Calculated properties

1. NiIr2Se5 (Cmcm): r²SCAN+rVV10 (remark: has imaginary modes) maximum imaginary frequency in the phonon spectrum (given as negative) -43 cm-1, highest lattice vibrational frequency 302 cm-1